Compound, Space group, Functional, Result
La2NiIn, P4/mmm, r2SCAN, "ħω_p (intraband, unscreened) 4.49 eV; unscreened plasma energy (minimum over polarisation directions) 4.33 eV; lowest plasmon frequency 11.48 eV; −ε_1/ε_2 at 633 nm 0.11; absorptance averaged over the solar spectrum in the opaque limit 40 %; luminous transmittance of a 10 nm thick film 22 %"
KLiIn2Br8, I-4m2, r2SCAN+rVV10, unsigned quadrupole coupling constant (QCC) of Li 0.027 MHz; highest ν_NQR(Li) 0.014 MHz
SrMgTe2, R-3m, r2SCAN+rVV10, Mg–Te nearest-neighbor distance 3.02 Å; Sr–Te nearest-neighbor distance 3.29 Å
Pt3In2Bi, Cmcm, r2SCAN, bulk elastic modulus 128 GPa